Calculated properties

Rh6Mg5La in Cmmm, no. 65 by r²SCAN -> E_f -0.50 eV/atom
(10-11)-oriented corundum-type Nb2Mg4O9 surface, terminated by O (out of 3 O), with Mg (out of Mg2Nb), O (out of 3 O), 2 O (out of 3 O), MgNb (out of Mg2Nb), 2 O (out of 3 O) and Mg2Nb beneath, from the bulk band edges by HSE06 -> surface electron affinity χ 2.47 eV
PtBa2O4 in I4/mmm, no. 139 by r²SCAN -> wavelength of the reflectance dip 460 nm, minimum reflectance of the dip 9 %
WThB4 in Cmmm, no. 65 by r²SCAN -> N(E_F) with SOC 0.34 per eV per atom
(100)-oriented MgSr2Sb2 surface in Cmc21, no. 36, 9.5 Å slab by HSE06 -> γ_surf 0.76 J/m2
MoLuO4Br in P-1, no. 2, [001] axis strained uniaxially by +1.6% by PET-OMAD-S (machine-learned potential) -> V/N 17.6 Å³/atom
CuAu(101)/LiNbO3(11−20) by r²SCAN+rVV10 (remark: this method failed a lab check: a work of adhesion's change between two substrates) -> work of separation W_sep 1.16 J/m2, metal–substrate work of adhesion W_a (not exceeding 2σ_metal) 1.16 J/m2, contact angle 100 deg
GaZnCu4TiSc in P4/mmm, no. 123 by r²SCAN -> σ_abs/V for a small spherical nanoparticle in water at λ = 400–700 nm 16 μm²/μm³, σ_abs/V for a small spherical nanoparticle in water at λ = 700–1350 nm 6.2 μm²/μm³
Ga2Ni5Mn in I4/mmm, no. 139 by r²SCAN -> E_f -0.26 eV/atom
Ba3Ir(CN)3 in P63/m by strained cells' stresses (r²SCAN) -> P-wave modulus (AMSET input) 84 GPa
α-alumina in R-3c, no. 167, Mg–Y defect pair (Mg_Al–Y_Al) by HSE06 (remark: shallow levels aren't counted) -> upper limit of the stable charge-state range 2 e, min. stable charge state -1 e
glaserite-type K1.5Na0.5SeO4 in P-3m1, no. 164, holes by r²SCAN+SOC (remark: The holes are so heavy that they may hop rather than move in bands, which the calculation assumes) -> thermoelectric power at 600 K and a carrier density of 1e+18 cm⁻³ 875 μV K⁻¹, thermoelectric power at 600 K and a carrier density of 1e+19 cm⁻³ 677 μV K⁻¹, thermoelectric power at 600 K and a carrier density of 1e+20 cm⁻³ 479 μV K⁻¹, thermoelectric power at 600 K and a carrier density of 1e+21 cm⁻³ 280 μV K⁻¹
Na2BO3H in Pnma, no. 62 by r²SCAN (remark: without LO-TO splitting) -> ω_max(Γ) 2692 cm-1
Hf4TaW3Si4 in I-42m, -2.25% biaxial strain in the (001) plane by MACE-MPA-0 (machine-learned potential) -> lowest zone-center optical phonon frequency (negative if imaginary) -73.35 cm-1
CuNb2Te4 in C2/m by r²SCAN -> unscreened Drude plasma frequency ħω_p 2.56 eV, smallest eigenvalue of the unscreened plasma frequency tensor 2.07 eV, lowest plasmon frequency 18.33 eV, solar absorptance at zero transmittance 56 %, visible light transmission (VLT) through a 10 nm film 29 %, width of the photon-energy range with hyperbolic dispersion 0.00 eV
In3Pd2 in P-3m1, no. 164 by r²SCAN -> electron-phonon interaction constant λ_el-ph 0.25, relative contribution of the three lowest phonon branches to λ 29 %, superconducting critical temperature T_c 0.00 K, T_c (anisotropic) 0.00 K, electronic specific heat coefficient γ including electron-phonon enhancement 3.9 mJ/(K² mol of formula units), density of states at the Fermi level for both spins 0.27 per eV per atom